With r²SCAN, we obtain for Ca<sub>4</sub>PdAg<sub>2</sub> (R-3m) a V<sub>zz</sub> at the Pd nucleus of -0.40 ×10²¹ V/m², an electric field gradient asymmetry η at the palladium nucleus of 0.00, a magnitude of the Pd quadrupole coupling constant of 6.31 MHz, a max. NQR freq. (Pd) of 1.89 MHz, a V<sub>zz</sub> at the Ag nucleus of -1.75 ×10²¹ V/m² and an electric field gradient asymmetry η at the silver nucleus of 0.00. With r2SCAN+rVV10, we obtain for SrYInCl<sub>6</sub> (P-31c) a V<sub>zz</sub> at the In nucleus of 1.01 ×10²¹ V/m², an electric field gradient asymmetry η at the indium nucleus of 0.00, a magnitude of the In quadrupole coupling constant of 18.8 MHz, a max. NQR freq. (In) of 3.13 MHz, a V<sub>zz</sub> at the Cl nucleus of -3.57 ×10²¹ V/m² and an electric field gradient asymmetry η at the chlorine nucleus of 0.86. With r²SCAN, we obtain for cryolite-type Na<sub>3</sub>CuF<sub>6</sub> a V<sub>zz</sub> at the Cu nucleus of 0.37 ×10²¹ V/m², an electric field gradient asymmetry η at the copper nucleus of 1, a magnitude of the Cu quadrupole coupling constant of 1.95 MHz and a max. NQR freq. (Cu) of 1.12 MHz. With r2SCAN+rVV10, we obtain for HgNiPaSe3 (P-1) a V<sub>zz</sub> at the Ni nucleus of 4.24 ×10²¹ V/m², an electric field gradient asymmetry η at the nickel nucleus of 0.62, a magnitude of the Ni quadrupole coupling constant of 16.6 MHz and a max. NQR freq. (Ni) of 8.84 MHz.